First-principles data

r2SCAN+rVV10 run on 6R-TaS₂ (space group R3m) finished: width of the hyperbolic range of photon energy = 0.60 eV, yellowness b* = 2, least plasma energy over polarisations = 0.48 eV, ratio of the second-greatest to the greatest of the three principal plasma energies = 0.95, transmittance of daylight through a film 10 nm thick = 65 %, contrast of the reflectance between polarisations at 633 nm = 11 points
r2SCAN+rVV10 run on tetragonal Ag₂Hg₃Ge₃S₆ (space group I4̄m2) finished: width of the hyperbolic range of photon energy = 0.51 eV, chroma C* = 7, lightness L* = 61, redness a* = 7, yellowness b* = -1, least plasma energy over polarisations = 0.17 eV
r²SCAN run on hexagonal Hf₂GaC (space group P6₃/mmc) finished: width of the hyperbolic range of photon energy = 0.00 eV, chroma C* = 6, lightness L* = 74.8, redness a* = 3, yellowness b* = 5, least plasma energy over polarisations = 2.11 eV
r²SCAN run on cubic Sc₄RhIn (space group F4̄3m) finished: width of the hyperbolic range of photon energy = 0.00 eV, chroma C* = 5, lightness L* = 78, redness a* = -2, yellowness b* = 5, least plasma energy over polarisations = 1.05 eV
r²SCAN run on Tb2Rh5P2 (space group P4/mmm) finished: width of the hyperbolic range of photon energy = 0.00 eV, chroma C* = 4, lightness L* = 81, redness a* = 1, yellowness b* = 3, least plasma energy over polarisations = 3.51 eV
r²SCAN run on eta-carbide W₆Fe₆C finished: width of the hyperbolic range of photon energy = 0.00 eV, chroma C* = 4, lightness L* = 80.9, redness a* = 0.00, yellowness b* = 4, ratio of the second-greatest to the greatest of the three principal plasma energies = 1
r2SCAN+rVV10 run on NaInBi (space group P4/nmm) finished: width of the hyperbolic range of photon energy = 0.50 eV, chroma C* = 5, lightness L* = 73, redness a* = 4, yellowness b* = 2, least plasma energy over polarisations = 1.62 eV
r²SCAN run on cubic Ta₃Al₂C (space group P4₁32) finished: width of the hyperbolic range of photon energy = 0.00 eV, chroma C* = 4, lightness L* = 78, redness a* = 1, yellowness b* = 4, least plasma energy over polarisations = 2.21 eV